With Stillinger-Weber (force field), we obtain for HgZnSSe in R3m a unit cell volume (hexagonal axes) of 288.2 Å³ and a number of formula units Z of 3.
Calculations on ordered Zr₀.₅Ti₀.₅Te₂ in P2/m with r²SCAN+rVV10 yield a cell volume V of 174.7 Å³ and a number of atoms in the cell of 6.
With r²SCAN50, we obtain for In₄NPSb₂ in I4̄ a conventional cell volume of 407.2 Å³ and a number of atoms in the cell of 16.
With GGA-PBE, we obtain for ordered LaGa₀.₅In₀.₅O₃ in P4/mmm a unit-cell volume of 134.6 Å³ and a number of atoms in the cell of 10.